Computed values

## Sc2SbTe in R-3m
DFT-r2SCAN results
unit cell volume (hexagonal axes): 306.6 Å³
number of formula units Z: 3

## InGa2PSb2 in P3m1
DFT (LDA) results
unit-cell volume: 161.5 Å³
number of formula units Z: 1

## Cs4Ag2SbBi in Amm2
PET-MAD-S 1.6 (machine-learned potential) results
unit cell volume: 686.6 Å³
number of atoms in the cell: 16

## Ba2PaSe2S2 in I4/mmm
r2SCAN+rVV10 results
unit cell volume: 446.5 Å³
number of formula units Z: 2

## W2CoAl5 in P4/mmm
MACE-MPA-0 (machine-learned potential) results
cell volume: 113.8 Å³
number of formula units Z: 1

## Zr6Ti4Al3Sb3 in P-62m
DFT-r2SCAN results
volume of the unit cell: 318.1 Å³
number of formula units Z: 1

## Cs6Pb6Ti4Si2O21 in P-31m
DFT-r2SCAN results
conventional cell volume: 797.2 Å³
number of formula units Z: 1
volume per atom: 20.44 Å³

## TiCrCu4Al2 in P4/mmm
DFT-r2SCAN results
unit cell volume: 106.2 Å³
number of formula units Z: 1